Q: What does DFT (r2SCAN) give for CaGaN in P4/nmm, No. 129?
A: The E<sub>hull</sub> is 0.0 meV/atom, the E<sub>coh</sub> per atom is 4.10 eV/atom, the density of states at the Fermi energy is 0.14 per eV per atom, the bare Sommerfeld coefficient is 0.99 mJ/(mol K²) and the D<sub>calc</sub> is 4.32 g/cm^3.
As measured, CaGaN (phase not stated) has a density of 4.29 g/cm³ (tetragonal).